[r2SCAN] YNiGe₃ (I4mm): abs. cross section per particle volume (small sphere in water, 400–700 nm) = 11 μm²/μm³, abs. cross section per particle volume (small sphere in water, 700–1350 nm) = 3.4 μm²/μm³
[r2SCAN] Ca₂MnAlS₅ (Cmc2₁): mean-field ordering temperature = 79 K, ΘCW = -70 K
[r2SCAN] TiCu2Al (Fm-3m), +1.6% biaxial strain in the (001) plane, other dimensions held: lowest q = 0 optical phonon frequency ν_opt (minus sign if imaginary) = 133.5 cm⁻¹
[r2SCAN] Eu₂ZnCoO₂Se₂ (P3m1): net spin moment = 1.4 Bohr magnetons per atom
[r2SCAN] PrY₃S₆ (P2₁/m): hole effective mass at 32 degrees from the crystallographic c direction = 0.37 mₑ, b-axis hole effective mass = 1.4 mₑ, hole effective mass mh* at 32° from the (100) normal = 2.0 mₑ
[r2SCAN] YNiGe₂ (Cmcm): G-modulus = 44.7 GPa, elastic modulus (E) = 118 GPa, Poisson coefficient = 0.32, crystal density = 6.91 g/cm3, bulk modulus under hydrostatic loading = 108 GPa, universal elastic anisotropy (AU) = 0.52
[r2SCAN] La₃Ni₉Si₂ (Immm): Si 3p orbital occupancy per atom = 3.1, centroid of the occupied Si 3p PDOS (EF = 0) = -4.04 eV
[r2SCAN shifted to the HSE06 gap] ordered Rb₀.₂₅K₀.₇₅H (I4/mmm): photon energy at which the direct absorption coefficient reaches 1 μm⁻¹ = 4.19 eV, calculated energy difference ΔE (absorption onset minus band gap) = 0.05 eV, photon energy at which the direct absorption coefficient reaches 10 μm⁻¹ = 4.45 eV, direct absorption coefficient at 589 nm = 0.00 per μm, η_max of an ideal 0.5 μm thick solar cell (direct transitions only) = 0.0 %
[r2SCAN] EuPd₂Cu₃ (P6/mmm): average imaginary part of the interband relative permittivity (800–2500 nm) = 37
[r2SCAN+U] K₃Co₂O₄ (C2/c): E_above_hull = 12 meV atom⁻¹, crystal density = 3.38 g/cm3
[r2SCAN] KNaGdTaO₅ (P4/nmm): principal EFG component Vzz at the K site = 2.17 ×10²¹ V/m², quadrupole asymmetry parameter for potassium = 0.00, magnitude of the K quadrupole coupling constant = 3.16 MHz, highest ν_NQR(K) = 1.58 MHz, principal EFG component Vzz at the Na site = 0.74 ×10²¹ V/m², quadrupole asymmetry parameter for sodium = 0.00
[r2SCAN] Sc2RuNi (P4/mmm), at 5 GPa: near-Fermi-level density of states (DOS, window half-width ≈ 0.2 eV) = 0.378 states/eV per atom